Simulation summary

1. Cs3FH2 (I4/mmm): DFT (PBEsol) k at 193 nm 0.733